We ran DFT-r2SCAN on Sc2YCaSe4 [#10] and found that its E above hull is 42 meV atom⁻¹, its atomisation energy per atom is 5.01 eV atom⁻¹, its N(EF) is 0.53 per eV per atom, its band-structure Sommerfeld coefficient γ_band is 10.08 mJ/(mol K²) and its ρ is 4.95 g/cm^3.
When Rh3MoV2 [#123] is calculated with DFT-r2SCAN, the E above hull is 35 meV atom⁻¹, the atomisation energy per atom is 5.54 eV atom⁻¹, the N(EF) is 0.91 per eV per atom, the band-structure Sommerfeld coefficient γ_band is 12.84 mJ/(mol K²) and the ρ is 10.19 g/cm^3.
When In4Mg3La [#123] is calculated with DFT-r2SCAN, the E above hull is 51 meV atom⁻¹, the atomisation energy per atom is 2.64 eV atom⁻¹, the N(EF) is 0.33 per eV per atom, the band-structure Sommerfeld coefficient γ_band is 6.32 mJ/(mol K²) and the ρ is 5.63 g/cm^3.
When Mg3Ca5Sr [#193] is calculated with DFT-r2SCAN, the E above hull is 60 meV atom⁻¹, the atomisation energy per atom is 1.93 eV atom⁻¹, the N(EF) is 0.90 per eV per atom, the band-structure Sommerfeld coefficient γ_band is 19.17 mJ/(mol K²) and the ρ is 1.82 g/cm^3.
When Rb4OCl [#15] is calculated with r²SCAN+rVV10, the E above hull is 58 meV atom⁻¹, the atomisation energy per atom is 2.52 eV atom⁻¹, the N(EF) is 0.25 per eV per atom, the band-structure Sommerfeld coefficient γ_band is 3.54 mJ/(mol K²) and the ρ is 2.53 g/cm^3.
We ran DFT-r2SCAN on FeCrB [#12] and found that its E above hull is 99 meV atom⁻¹, its atomisation energy per atom is 4.97 eV atom⁻¹, its N(EF) is 0.51 per eV per atom, its band-structure Sommerfeld coefficient γ_band is 3.63 mJ/(mol K²) and its ρ is 7.00 g/cm^3.
We ran r²SCAN+rVV10 on AgBi6S9 [C2/m] and found that its E above hull is 46 meV atom⁻¹, its atomisation energy per atom is 3.26 eV atom⁻¹, its N(EF) is 0.13 per eV per atom, its band-structure Sommerfeld coefficient γ_band is 4.8 mJ/(mol K²), its ρ is 6.83 g/cm^3 and its spin-orbit-corrected formation energy per atom is -0.290 eV atom⁻¹.
When WRh4Pt7 [P-1] is calculated with DFT-r2SCAN, the E above hull is 54 meV atom⁻¹, the atomisation energy per atom is 5.92 eV atom⁻¹, the N(EF) is 1.23 per eV per atom, the band-structure Sommerfeld coefficient γ_band is 34.8 mJ/(mol K²), the ρ is 18.39 g/cm^3 and the spin-orbit-corrected formation energy per atom is -0.126 eV atom⁻¹.
We ran DFT-r2SCAN on Ti2NiPtCu2Al2 [P-4m2] and found that its E above hull is 6 meV atom⁻¹, its atomisation energy per atom is 4.96 eV atom⁻¹, its N(EF) is 0.41 per eV per atom, its band-structure Sommerfeld coefficient γ_band is 7.76 mJ/(mol K²), its ρ is 8.10 g/cm^3 and its spin-orbit-corrected formation energy per atom is -0.628 eV atom⁻¹.
We ran DFT-r2SCAN on Ba5Mg4In [P4/mmm] and found that its E above hull is 49 meV atom⁻¹, its atomisation energy per atom is 2.09 eV atom⁻¹, its N(EF) is 0.77 per eV per atom, its band-structure Sommerfeld coefficient γ_band is 18.2 mJ/(mol K²) and its ρ is 3.62 g/cm^3.
When SrRaN4 [#5] is calculated with DFT-r2SCAN, the E above hull is 33 meV atom⁻¹, the atomisation energy per atom is 4.30 eV atom⁻¹, the N(EF) is 0.25 per eV per atom, the band-structure Sommerfeld coefficient γ_band is 3.48 mJ/(mol K²), the ρ is 5.73 g/cm^3 and the spin-orbit-corrected formation energy per atom is -0.562 eV atom⁻¹.
When IrCaGe [#14] is calculated with DFT-r2SCAN, the E above hull is 52 meV atom⁻¹, the atomisation energy per atom is 5.06 eV atom⁻¹, the N(EF) is 0.31 per eV per atom, the band-structure Sommerfeld coefficient γ_band is 2.19 mJ/(mol K²), the ρ is 8.47 g/cm^3 and the spin-orbit-corrected formation energy per atom is -0.684 eV atom⁻¹.